First-principles data

Q: What does r²SCAN give for barium magnesium palladium antimonide (Ba2MgPd4Sb3) in P-4m2?
A: The cell volume is 240.2 Å³ and the number of formula units Z is 1.

Q: What does r²SCAN give for lanthanum niobium nitride (La5NbN6) in C2/m?
A: The cell volume is 397.2 Å³ and the number of atoms in the cell is 24.

Q: What does GGA-PBE give for potassium lanthanum hafnium selenide (KLaHf2Se6) in P4/mmm?
A: The cell volume is 282.1 Å³, the number of atoms in the cell is 10 and the volume per atom is 28.21 Å³.

Q: What does r²SCAN give for antifluorite Li2S in Fm-3m?
A: The cell volume (Z = 4) is 184.3 Å³.

Task: estimate the BEEF-vdW result for Ti2MoCu in P4/mmm.
Answer: cell volume (Z = 1) 61.75 Å³

Q: What does r²SCAN give for Ca2Mg2SeS3 in P2/c?
A: The cell volume is 337.0 Å³ and the number of formula units Z is 2.

Q: What does r²SCAN give for TaRu3Ga2 intermetallic in P4/mmm?
A: The cell volume is 85.72 Å³ and the number of atoms in the cell is 6.

Q: What does r2SCAN+D3(BJ) give for 3R-MoSe2?
A: The cell volume (hexagonal axes) is 184.1 Å³, the number of formula units Z is 3 and the volume per atom is 20.45 Å³.